PET-OMat-S (machine-learned potential) gives Rh2NbZr2 (Immm, No. 71) a cell volume of 190.9 Å³ and a number of atoms in the cell of 10.
LDA gives Hf2S2SeTe (P3m1, No. 156) a unit-cell volume of 137.6 Å³ and a number of formula units Z of 1.
r²SCAN+D3(BJ) gives Mo3TaSe6Te2 (Cm, No. 8) a cell volume V (24 atoms) of 531.3 Å³.
PBE predicts that GaAlF6 (R-3, No. 148) has a unit cell volume (hexagonal axes) of 288.0 Å³ and a number of formula units Z of 3.
r²SCAN+rVV10 predicts that Pt2Te (P63/mmc, No. 194) has a volume of the unit cell of 116.0 Å³ and a number of formula units Z of 2.
PET-OMat-S (machine-learned potential) gives Fe2Cu2Sr3O5Se2 (I4/mmm, No. 139) a unit cell volume (Z = 2) of 437.6 Å³ and a volume per atom of 15.63 Å³.
PBEsol gives Ni2YB2C (I4/mmm, No. 139) a conventional cell volume (Z = 2) of 126.8 Å³ and a volume per atom of 10.56 Å³.
LDA gives Nb2TaN3 (P63/mmc, No. 194) a cell volume of 123.4 Å³ and a number of formula units Z of 2.
r²SCAN predicts that Sc6As3Se2 (C2/m) has a volume of the conventional unit cell (22 atoms) of 475.0 Å³ and a volume per atom of 21.59 Å³.
r²SCAN gives CaBa8Te3O18 (P-3, No. 147) a volume of the conventional unit cell (30 atoms) of 491.7 Å³.
PBEsol gives MoGe (P213, No. 198) a unit-cell volume of 120.8 Å³ and a number of formula units Z of 4.
r²SCAN+rVV10 predicts that Y3H2 (P-3m1, No. 164) has a cell volume of 104.4 Å³ and a number of atoms in the cell of 5.
r²SCAN+rVV10 predicts that ordered In0.75Al0.25P (P-43m, No. 215) has a unit-cell volume (8 atoms) of 192.7 Å³.
r²SCAN+rVV10 predicts that LaSCl (P21/c) has a volume of the conventional unit cell of 342.6 Å³, a number of formula units Z of 4 and a volume per atom of 28.55 Å³.
PBEsol gives Ba6Mg23 (Fm-3m) a unit cell volume of 3408 Å³ and a number of atoms in the cell of 116.
PET-OMat-S (machine-learned potential) predicts that LaIr2Al2 (P4/nmm) has a unit cell volume of 191.3 Å³, a number of formula units Z of 2 and a volume per atom of 19.13 Å³.
r²SCAN gives AuPd2 (C2/c, No. 15) a volume of the unit cell (Z = 4) of 190.1 Å³ and a volume per atom of 15.84 Å³.
SevenNet-0 (machine-learned potential) gives A15 GaV3 a cell volume of 109.8 Å³ and a number of atoms in the cell of 8.
vdW-DF2 gives In3CuPd4 (P4/mmm, No. 123) a unit-cell volume (Z = 1) of 152.3 Å³.
r²SCAN predicts that Ca2Ge (Pnma) has a volume of the unit cell (12 atoms) of 333.5 Å³.
PET-OMat-S (machine-learned potential) gives InScBN3 (P-3m1, No. 164) a unit cell volume (12 atoms) of 156.9 Å³.
r²SCAN gives ScNbO3 (R-3) a conventional cell volume (hexagonal axes) of 1119 Å³ and a number of formula units Z of 18.
r²SCAN+SOC predicts that Al3Rh4Ti (P4/mmm, No. 123) has a conventional cell volume (8 atoms) of 108.9 Å³.
PBEsol predicts that Y8Ni (P-62m) has a volume of the unit cell (Z = 1) of 252.1 Å³ and a volume per atom of 28.01 Å³.